Compound  Space group  Theory  Calculated energy gap [eV]
spinel Ga2MgO4  Fd-3m, No. 227  hybrid DFT (HSE06)  5.14